sulvanite-type Cu3TaTe4, substitutional Fe on the Ta site; DD-RSH-CAM; (0/-) acceptor level above the valence band: 0.38 eV; (0/-) acceptor level below the conduction band: 1.47 eV; (-/2-) double acceptor level above the valence band: 0.97 eV; (-/2-) double acceptor level below the conduction band: 0.89 eV